First-principles data

r2SCAN+U run on LiMg2MnO4 (Imma) finished: mass density = 4.03 g/cc, total density of states (TDOS) at E_F = 0.06 per eV per atom
r2SCAN+rVV10 run on BaYbP2O6 (P312) finished: mass density = 4.88 g/cc, ΔE vs. competing phases = 116 meV atom⁻¹, cohesive energy = 5.77 eV per atom
DFT (PBEsol) run on Cu2BrCl (P-4m2) finished: mass density = 4.998 g/cc, average nearest-neighbor distance = 2.325 Å, average distance from Cl to its 4 nearest neighbors = 2.293 Å, average distance from Br to its 4 nearest neighbors = 2.423 Å
r2SCAN+rVV10 run on GaGeS (R-3m) finished: mass density = 4.36 g/cc, ΔE vs. competing phases = 50 meV atom⁻¹, cohesive energy = 3.86 eV per atom
r2SCAN+rVV10 run on chalcopyrite CdSnAs₂ finished: mass density = 5.66 g/cc, ΔE vs. competing phases = -53 meV atom⁻¹, cohesive energy = 2.91 eV per atom [measured: density = 5.72 g/cm³ (chalcopyrite)]
DFT (PBE) run on BaFeO₂F (C222₁) finished: mass density = 4.82 g/cc, ΔE vs. competing phases = 47 meV atom⁻¹, cohesive energy = 5.25 eV per atom
DFT (r2SCAN) run on Hg3SnF6 (R-3) finished: mass density = 7.75 g/cc, ΔE vs. competing phases = 25 meV atom⁻¹, cohesive energy = 2.91 eV per atom
DFT (PBEsol) run on B1 LiBr finished: mass density = 3.643 g/cc, average nearest-neighbor distance = 2.705 Å, unit-cell parameter a = 5.410 Å, average distance from the Br site to its 6 nearest neighbors = 2.705 Å [measured: density = 3.464 g/cm³ (NaCl structure), a = 5.5 Å (rock-salt, powder X-ray diffraction)]